First-principles data

rhombohedral neodymium oxyfluoride (space group R-3m), electrons | r2SCAN + SOC | S (600 K, doping 1e+18 cm⁻³) -708 μV K⁻¹ | S (600 K, doping 1e+19 cm⁻³) -510 μV K⁻¹ | S (600 K, doping 1e+20 cm⁻³) -312 μV K⁻¹ | S (600 K, doping 1e+21 cm⁻³) -118 μV K⁻¹
AgIn5Te8 (space group P-42m) | r2SCAN + SOC (remark: The undoped crystal's own electrons and holes change the coefficient by 10 μV/K or more up to 10¹⁸ per cm³ at 600 K and up to 10¹⁹ at 900 K, and the second set's often at heavier doping and lower temperature too. Those values, of which some even have their sign reversed, hang on the gap, and on giving electrons and holes the same relaxation time. r2SCAN usually makes a gap too narrow. HSE06 gives these bands a gap of 0.90 eV) | relaxation-time-normalized electrical conductivity of the undoped crystal parallel to the a axis at 300 K 1e-05 ×10¹⁸ per Ω m s | relaxation-time-normalized electrical conductivity of the undoped crystal parallel to the a axis at 600 K 0.012 ×10¹⁸ per Ω m s | relaxation-time-normalized electrical conductivity of the undoped crystal parallel to the a axis at 900 K 0.18 ×10¹⁸ per Ω m s | c-axis electrical conductivity per relaxation time σ/τ of the undoped material at 300 K 6.7e-06 ×10¹⁸ per Ω m s | c-axis electrical conductivity per relaxation time σ/τ of the undoped material at 600 K 0.0081 ×10¹⁸ per Ω m s | c-axis electrical conductivity per relaxation time σ/τ of the undoped material at 900 K 0.12 ×10¹⁸ per Ω m s
GaNb2Pt9 (space group P4/mmm) | r²SCAN | reflectivity (450 nm) 62 % | reflectivity (550 nm) 58 % | reflectivity (633 nm) 57 % | reflectivity (650 nm) 57 %
F6FrNb (space group P42/mcm) | r²SCAN | average partial charge on francium by Bader partitioning 0.98 e | average partial charge on niobium by Bader partitioning 3.17 e | average partial charge on fluorine by Bader partitioning -0.69 e
Au6GeZn2 (space group C2/m) | r²SCAN | worst-axis resistivity scaling figure of merit ρ0 × λ 13.6 ×10⁻¹⁶ Ω m²
CrS8Ta4 (space group P63/mmc) | r²SCAN | Fermi-level density of states g(EF) in the presence of SOC 0.20 per eV per atom | cohesive energy with SOC 5.64 eV per atom
CaAsS3 (space group R-3), on the lattice of CaPS3 | rev-vdW-DF2 | calculated minimum direct energy gap 1.971 eV
AgCu2Se4Ta (space group P-42m), missing Ta atom (v_Ta) | HSE (remark: further charges may be stable) | transition level ε(0/−2) measured from the VBM 1.10 eV | transition level ε(0/−2) measured down from the CBM 1.21 eV | transition level ε(−2/−3) measured from the VBM 1.98 eV | transition level ε(−2/−3) measured down from the CBM 0.33 eV
Co2Ir (space group Cm) | r²SCAN | magnetization 1.38 T | spin polarization at the Fermi level -46 %
BaCu2In (space group P63/mmc) | r²SCAN | electric field gradient Vzz at Ba -12.2 ×10²¹ V/m² | asymmetry parameter η of the Ba EFG tensor 0.00 | modulus of the barium nuclear quadrupole coupling e²Qq/h 69.8 MHz | maximum barium nuclear quadrupole resonance (NQR) frequency 34.9 MHz | electric field gradient Vzz at Cu 6.12 ×10²¹ V/m² | asymmetry parameter η of the Cu EFG tensor 0.00
UO2(C2O4)·3H2O (space group P21/c) | r2SCAN+rVV10 | valence-band separation Ev1 − Ev2 0.00 eV
BBrO3Pb2 (space group P321), missing O atom (v_O) | r2SCAN with HSE06 band edges (remark: further charges may be stable) | FWHM at 300 K of the luminescence from electron capture by a centre of charge +1 0.62 eV
titanium disulfide (TiS2) (space group P63mc) | HSE06 + SOC | relaxation-time-normalized electrical conductivity of the undoped crystal parallel to the a axis at 600 K 0.039 ×10¹⁸ per Ω m s | relaxation-time-normalized electrical conductivity of the undoped crystal parallel to the a axis at 900 K 0.61 ×10¹⁸ per Ω m s | c-axis electrical conductivity per relaxation time σ/τ of the undoped material at 600 K 0.0015 ×10¹⁸ per Ω m s
Hf2IrNi2 (space group P4/mbm) | r²SCAN | shortest Ni–Ni bond length 2.33 Å | shortest Hf–Ni distance 2.50 Å | shortest Ni–Ir distance 2.73 Å
PtRh3 (space group Pm-3m) | r²SCAN | elastic stiffness C11 426 GPa | elastic stiffness C12 208 GPa | elastic stiffness C44 170 GPa
BiSbSe2Y4 (space group P2/m) | r2SCAN+rVV10 | bare intraband plasma frequency ħω_p 3.98 eV | ħω of the lowest plasmon 15.40 eV | opaque-surface solar absorptance α_sol 60 % | visible light transmittance of a 10 nm film 51 % | width of the hyperbolic frequency range 0.00 eV | ⟨ε2^inter⟩ (800–2500 nm) 7.1
Li5Nb6O18 (space group P1) | r²SCAN | heat of formation -2.7 eV per atom
AgAu4Ca5 (space group P4/mmm) | r²SCAN | mean atomic volume 24 Å^3/atom
As2Ba (space group Pc), missing As atom (v_As), site 2a at 0.11 0.49 0.24 | r2SCAN+rVV10 with HSE06 band edges | no-phonon line energy for electron trapping by the defect in charge state 0 0.45 eV | dFC (electron capture, initial charge state 0) 0.53 eV | mean phonon energy Eph for capture of an electron by the 0 charge state 7 meV | HR factor S, lower limit (e⁻ capture, charge state 0) 74.7 | classical nonradiative multiphonon (NMP) barrier for electron capture in charge state 0 0.00 eV
P2Rh7Y3 (space group Cmmm) | r²SCAN | real part of the relative permittivity at 633 nm -1.3 | optical dielectric constant (imaginary part, 633 nm) 27
brandtite Ca2Mn(AsO4)2·2H2O | r2SCAN+U | convex hull distance ΔE_hull 0.0 meV atom⁻¹ | calculated density 3.62 g/cm3 [measured: density 3.7 g/cm³ (brandtite, calculated from X-ray cell)]
CrLa2MoO8 (space group C2), +1% uniaxial strain along [001] | r²SCAN | lowest ω_opt(Γ) (< 0 if imaginary) 80.57 cm^-1
Cd3SSeTe (space group Imm2), on the lattice of Hg3SSeTe | r²SCAN | lowest ω_opt(Γ) (< 0 if imaginary) 37.48 cm^-1
N6Sc5Y (space group P-3m1) | r2SCAN+SOC | heat of formation -2.1 eV per atom